Computed values

According to rVV10, tetragonal lead titanate has a volume of the conventional unit cell of 67.60 Å³ and a number of atoms in the cell of 5.
At the HSE06 level, monoclinic HfTi2N2 in #12 shows a volume of the conventional unit cell (Z = 2) of 121.9 Å³.
At the r2SCAN level, monoclinic Mg10Hg2B18O39 in #8 shows a volume of the conventional unit cell (138 atoms) of 1285 Å³.
At the PET-OMat-S (machine-learned potential) level, tetragonal ZrWSe8 in #89 shows a volume of the conventional unit cell (Z = 1) of 230.5 Å³.
At the r2SCAN+D4 level, D024 HfPd3 shows a volume of the conventional unit cell (16 atoms) of 250.9 Å³.
According to SevenNet-l3i5+D3(BJ) (machine-learned potential), monoclinic NaSi (sodium silicide) in #15 has a volume of the conventional unit cell (32 atoms) of 691.5 Å³.
According to SevenNet-0 (machine-learned potential), monoclinic Cr8Al in #12 has a volume of the conventional unit cell of 216.5 Å³ and a number of formula units Z of 2.
At the r2SCAN+D3(BJ) level, monoclinic AgGaP2Se6 in #5 shows a volume of the conventional unit cell of 473.1 Å³, a number of atoms in the cell of 20 and a volume per atom of 23.66 Å³.
At the PET-OMat-S+D3(BJ) (machine-learned potential) level, orthorhombic BiGaO3 in #54 shows a volume of the conventional unit cell of 281.5 Å³ and a number of formula units Z of 4.
At the r2SCAN level, tetragonal LuScTi4Ni8Pd10 in #99 shows a volume of the conventional unit cell of 329.8 Å³ and a number of formula units Z of 1.
At the r2SCAN+rVV10 level, triclinic Hg3Sb2Br2 in #2 shows a volume of the conventional unit cell of 235.0 Å³, a number of formula units Z of 1 and a volume per atom of 33.57 Å³.
At the optB88-vdW level, monoclinic ordered Hf0.5Zr0.5Cl4 in #3 shows a volume of the conventional unit cell of 268.2 Å³ and a number of atoms in the cell of 10.
According to r2SCAN+rVV10, tetragonal NaMg2AgP in #129 has a volume of the conventional unit cell (Z = 2) of 200.2 Å³.
According to PBE, orthorhombic VMo3 in #65 has a volume of the conventional unit cell of 122.4 Å³ and a number of atoms in the cell of 8.
At the SevenNet-0 (machine-learned potential) level, monoclinic Zr6Al2CO in #12 shows a volume of the conventional unit cell of 354.9 Å³ and a number of formula units Z of 2.
According to r2SCAN+rVV10, hexagonal La6Pt4NiAuIn6 in #189 has a volume of the conventional unit cell of 423.9 Å³ and a number of formula units Z of 1.